DFT results

Compound & Symmetry & Functional & Result \\
\hline
KSrYWO6 & F-43m & DFT-r2SCAN & energy above the convex hull 28 meV per atom; cohesive energy per atom 6.14 eV/atom; volumetric mass density 5.81 g/cm3; spin-orbit-corrected formation energy per atom -2.953 eV/atom \\
Sr$_{2}$ZnO$_{6}$H$_{6}$ & P2$_{1}$/c, #14 & DFT-r2SCAN & hole mass parallel to the c-axis 3.5 mₑ; effective mass of holes in the b direction 4.9 mₑ; hole effective mass perpendicular to the bc plane 14 mₑ \\